Calculated properties

Ta2TiO6 (space group P42/mnm) by GW (G0W0@r²SCAN) → renormalisation factor Z at the valence-band maximum 0.63, Z factor at the conduction band edge 0.72
ZrCuF6 (space group P-1) by GW (G0W0@r²SCAN) → renormalisation factor Z at the valence-band maximum 0.72, Z factor at the conduction band edge 0.72
wurtzite-stannite Cu2ZnGeS4 (space group Pmn21) by GW (G0W0@r²SCAN) → renormalisation factor Z at the valence-band maximum 0.71, Z factor at the conduction band edge 0.77